With r²SCAN+U, we obtain for CoF2O3W [Cmcm] an E_form of -2.25 eV per atom.